DFT results

## ZrSiO₄ (#12)
DFT (r2SCAN) results
conventional cell volume (24 atoms): 292.3 Å³
volume per atom: 12.18 Å³

## La₄SnPTe₂ (#10)
r2SCAN+SOC results
conventional cell volume: 265.7 Å³
number of atoms in the cell: 8